monoclinic Cl5 Pb2 Rb1 [P21/c] by vdW-DF-cx => E_form -1.54 eV per atom
hexagonal H6 Na2 Nb1 [P-62m] by r²SCAN (remark: the crystal is unstable) => energy required to liberate one H2 molecule -0.04 eV per molecule
triclinic Hf1 O5 Te1 Ti1 Zr1 [P1] by r2SCAN+D3(BJ) => volumetric mass density 5.677 g/cm³, average nearest-neighbour interatomic distance 2.089 Å, unit-cell edge length a 5.629 Å, length of lattice vector b 5.674 Å, unit-cell parameter c 5.887 Å, average nearest-neighbor distance at the 3-coordinate O site 2.054 Å
trigonal Ba5 O15 Ta4 [P-3m1], at the r2SCAN geometry by r2SCANh => theoretical direct band gap 4.42 eV
amorphous germanium-arsenic-tellurium-sulfur (21 at.% Ge, 49 at.% As, 20 at.% Te and 10 at.% S) by r2SCAN with HSE06's shift (remark: a learned potential made the glass; this method failed a lab check: Tauc gap, between like materials) => theoretical optical band gap E_g from the Tauc plot 0.742 eV
orthorhombic Rb3 Te4 Tl1 [Immm] by r2SCAN+rVV10 shifted to the HSE06 gap => long-wavelength refractive index 2.61, optical dielectric constant 6.83, birefringence Δn at long wavelengths 1.221, Δn(589 nm) 3.725, direct absorption onset at α = 1 μm⁻¹ 0.85 eV
Pt3Ag7 [C2/m] by r²SCAN => interband ε_2 averaged over 800–2500 nm 26
orthorhombic F3 Ga1 H3 N1 [Aem2], +0.75% isotropic strain within the (010) plane by r²SCAN => strain energy 0.074 meV/atom, average in-plane stress (tensile positive) 0.644 GPa
cubic As4 Zr3 [I-43d] by HSE => frequency of the lowest Γ-point optical mode (negative values denote imaginary frequencies) 103.2 cm-1
orthorhombic Ca1 Co1 Ge1 O4 [Pnma] by r2SCAN+U => conduction-band density-of-states effective mass 0.28 mₑ, electron effective density of states (Nc) at room temperature 3.6e+18 cm⁻³, CB1–CB2 separation within the CBM spin channel 0.41 eV, E_CBM(opposite spin) − E_CBM 0.07 eV, hole eff. mass 2.8 mₑ, hole DOS effective mass 2.2 mₑ
tetragonal Cu2 Mg1 O4 [I41/a] by r²SCAN => average self-force constant of Cu 429 N/m, average self-force constant of Mg 82 N/m, average self-force constant of O 238 N/m
monoclinic Ce2 Na3 Se6 U1 [C2/m] by r2SCAN+rVV10 => hole eff. mass (a direction) 8.0 mₑ, m_h* (∥ b) 9.1 mₑ